Computed values

Within r²SCAN, Sr₂Pt₃Au₄ [Fmmm] is found to have a N_4d(E_F) of Sr in states/(eV·Sr atom) of 0.20, a N_5d(E_F) of Pt in states/(eV·Pt atom) of 0.33 and a N_5d(E_F) of Au in states/(eV·Au atom) of 0.059.